First-principles data

Within BEEF-vdW, Ti3Bi [I4/mcm] (remark: doubtful: it includes the strain energy of another functional's geometry) is found to have a ΔEf of -0.05 eV/atom.
BaPtCu₂ [R3m, no. 160] was studied in r2SCAN, where its ΔEf equals -0.37 eV/atom.
CsNpTe2 [P63/mmc] was studied in r²SCAN+rVV10, where its ΔEf equals -1.45 eV/atom.
Within r2SCAN, MgAl₂GeO₆ [R3, no. 146] is found to have a ΔEf of -2.86 eV/atom.
MgYPdCu [F4̄3m, no. 216] was studied in SG4, where its ΔEf equals -0.44 eV/atom.
Within r2SCAN, MnV₃S₈ [P6₃mc, no. 186] is found to have a ΔEf of -0.91 eV/atom.
Sr₃NiPtO₆ [R3̄c, no. 167] was studied in r²SCAN+U, where its ΔEf equals -2.22 eV/atom.
Li₂Pd₃O₄ [Immm, no. 71] was studied in r2SCAN, where its ΔEf equals -1.05 eV/atom.
Within LAK, zirconium disulfide (ZrS₂) [Fm3̄m, no. 225] is found to have a ΔEf of -1.52 eV/atom. As measured, ZrS2 (P-3m1) has a formation enthalpy of -135.3 kcal/mol (298 K).
Within LDA, V₄Rh₄Ga₂BiSb [I4̄, no. 82] (remark: doubtful: it includes the strain energy of another functional's geometry) is found to have a ΔEf of -0.24 eV/atom.
Within r2SCAN, In7Zn2 [P-31m] (remark: doubtful: it relaxed to a cell whose proportions differ from the given one's by over 8%) is found to have a ΔEf of 0.06 eV/atom.
Rb₄NpO₅ [I4, no. 79] was studied in r²SCAN+U, where its ΔEf equals -2.25 eV/atom.